Calculated properties

Calculations on rock salt baria (Fm$\bar{3}$m) with DFT-r2SCAN yield a Fröhlich coupling α of the electrons of 2.92, a binding of the electrons' large polaron of 152.3 meV, a Fröhlich coupling α of the holes of 4.78, a binding of the holes' large polaron of 257.4 meV, an electronic permittivity behind the polarons of 3.88 and a static permittivity behind the polarons of 59.3.